When C replacing N (C_{N}) in ScAl7N8 (scandium aluminum nitride) in Cm, monoclinic (crystallographic site 4b, atomic coordinates (0.03, 0.26, 0.18)) is calculated with r2SCAN with HSE06 band edges (remark: further charges may be stable), the luminescence band width at 300 K for capture of an electron by the defect with charge 0 is 0.56 eV.